Computed values

With r2SCAN+rVV10, we obtain for AgAlO2(10-10) [P63/mmc] grown on CuFeO2(01-12) [R-3m] an interfacial work of separation of 1.22 J/m^2, a minimum atom–atom distance between film and substrate of 2.03 Å and an interface dipole potential step ΔV of -0.356 eV.

With r2SCAN+rVV10, we obtain for P-62m CaAgP(10-10) on Fm-3m PbSe(100) an interfacial work of separation of 1.05 J/m^2 and a minimum atom–atom distance between film and substrate of 2.72 Å.

Calculations on P21/c CaTiSiO5(100) on Immm K2PtS2(001) with r2SCAN+rVV10 yield an interfacial work of separation of 0.39 J/m^2, a minimum atom–atom distance between film and substrate of 2.65 Å and an interface dipole potential step ΔV of 1.87 eV.

With r2SCAN+rVV10, we obtain for Cu2MgSiSe4(010) [Pmn21] grown on Ca4As2O(101) [I4/mmm] an interfacial work of separation of 0.92 J/m^2, a minimum atom–atom distance between film and substrate of 2.21 Å and an interface dipole potential step ΔV of 1.65 eV.

With r2SCAN+rVV10, we obtain for GaP(110) [F-43m] grown on AlGaAs2(100) [P-4m2] [zincblende (110)], fit 3 an interfacial work of separation of 1.16 J/m^2, a d_min across the interface of 2.36 Å and an interfacial dipole shift of 0.22 eV.

With r2SCAN+rVV10, we obtain for CoAl(110) on top of TiC(001) an interfacial work of separation of 2.79 J/m^2, an effective work of adhesion min(W_sep, 2γ_metal) of 2.79 J/m^2, a wetting angle of 87 ° and a vertical distance across the interface of 1.58 Å.

With r2SCAN+rVV10, we obtain for NiO(100) [Fm-3m] grown on BaCu2O2(001) [I41/amd] an interfacial work of separation of 1.11 J/m^2, a minimum atom–atom distance between film and substrate of 2.09 Å and an interface dipole potential step ΔV of 1.44 eV.

Calculations on WC(10-10) [P-6m2] grown on TeO2(100) [P41212], fit 3 with r2SCAN+rVV10 (remark: this method failed a lab check: work of separation) yield an interfacial work of separation of 0.286 J/m^2.